r2SCAN+rVV10 predicts that Tl2Ac2NpS6 [C2/m] has a VB1–VB2 splitting in the spin channel of the VBM of 0.05 eV.
r2SCAN+U predicts that Al2MoF9 [P-3m1] has a VB1–VB2 splitting in the spin channel of the VBM of 0.06 eV.
r2SCAN+U gives Al4VO7 [Cmcm, no. 63] a VB1–VB2 splitting in the spin channel of the VBM of 0.05 eV.
r2SCAN meta-GGA predicts that CaMg2MnH8 [P-3m1] has a VB1–VB2 splitting in the spin channel of the VBM of 0.22 eV.